| crystal | space group | system | experiment | theory | remark | result |
|---|---|---|---|---|---|---|
| Bi2O3 | Fdd2 | - | - | DD-RSH-CAM with spin-orbit coupling | - | theoretical excess of the least direct gap over the band gap by DD-RSH-CAM 0.25 eV |
| HfGeO4 | I4_1/amd | at a temperature of 300 K | - | r2SCAN | - | lattice thermal conductivity 13 W/(m K); isotopically pure lattice thermal conductivity 13 W/(m K); lattice thermal conductivity in 100 nm grains 8.0 W/(m K); lattice thermal diffusivity 5.0 mm²/s; isochoric heat capacity 2.60 MJ/(m³ K); heat capacity weighted anharmonic linewidth percent of frequency 1.4 |
| C10H6Al2F4N4 | C2/m | using the C10H6Ga2F4N4 cell parameters | - | mBEEF | - | theoretical smallest direct gap 4.183 eV |
| C14H10Au2CuN6 | P2_1/c | - | - | r2SCAN+rVV10 | - | theoretical least direct gap slope with log volume 2.02 eV; hydrostatic bulk modulus 14.2 GPa |
| Pu2CaK3O9 | P-3m1 | - | - | r2SCAN | - | effective density of valence states at 300 K 1.9e+20 per cm³; distance to the next valence band of its spin 0.88 eV; distance to the valence top of the other spin 1.14 eV |
| Yb | Fm-3m | - | a = 5.46 Å (fcc, 298 K) | HSEsol | - | lattice constant a 5.443 Å |
| Heusler AlHfCu2 | - | - | - | r2SCAN | - | shear modulus 59 GPa; Young's modulus 155 GPa |
| BaGeSi3O9 | P-6c2 | Pr substituting for Ba (Pr_{Ba}) | - | r2SCAN with HSE06 band edges | 4f levels left out | transition level above valence band (+1/0) 4.75 eV; transition level below conduction band (+1/0) 1.25 eV; transition level above valence band (0/-1) 5.06 eV; transition level below conduction band (0/-1) 0.93 eV |
| TaTiC2 (10-14) surface | R-3m | - | - | RPA, on RPBE's structures | - | adsorption energy of CO in the RPA -0.54 eV |
| Ag12Zn3In | P4/mmm | - | - | r2SCAN | - | resistivity times mean free path along worst axis 12.0 ×10⁻¹⁶ Ω m² |
| Al4Sr3O9 | P-1 | - | - | r2SCAN | - | electron mass (at 24° from b) 0.43 m_e; electron mass (at 35° from the normal to the bc plane) 0.45 m_e; electron mass (at 35° from a) 0.47 m_e |
| CrLi2NaCl6 | C2/c | - | - | HSE06 | - | theoretical band gap 3.8 eV |
| one-dimensional long-period superstructure Cu3Pd | P4/mmm | - | - | r2SCAN | - | absorption of a small sphere in water (400 to 700 nm) 21 μm²/μm³; absorption of a small sphere in water (700 to 1350 nm) 4.3 μm²/μm³ |
| BTeF | R3m | - | - | rev-vdW-DF2 | doubtful: two programs disagree under rev-vdW-DF2 | mean lattice thermal conductivity at 300 K 9.538 W/(m K); lattice thermal conductivity across the c axis at 300 K 13.44 W/(m K); lattice thermal conductivity along the c axis at 300 K 1.745 W/(m K); mean lattice thermal conductivity at 300 K with a single isotope of each element 9.847 W/(m K) |
| O3-type VNaS2 | - | - | - | r2SCAN | - | rms displacement along one axis at 0 K (Na) 0.068 Å; rms displacement along one axis at 0 K (V) 0.047 Å; rms displacement along one axis at 0 K (S) 0.051 Å |
| Cu6AgPt | P4/mmm | neutral Ag vacancy (V_{Ag}), 32-atom supercell, elemental reference states | - | MS0 | doubtful: it includes the strain energy of another functional's geometry | defect formation energy 1.6 eV |